Computed values

According to r2SCAN meta-GGA, tetragonal Ag1 Al1 Ge1 S4 in No. 82 (remark: signs depend on the cell's orientation) has an ionic contribution to the electro-optic coefficient r41 of 1.63 pm/V, an ionic contribution to the electro-optic coefficient r63 of 0.69 pm/V, an ionic contribution to the electro-optic coefficient r13 of 0.45 pm/V and an ionic contribution to the electro-optic coefficient r51 of 0.30 pm/V.